DFT results

formula	symmetry	theory	softest optical mode frequency at q = 0 (negative if unstable) [cm-1]
Sn4CuPt3Ba2	P-4m2, no. 115	PBEsol	-43.41
Fe3Co4Ge2	P-3m1	SevenNet-l3i5 (machine-learned potential)	74.86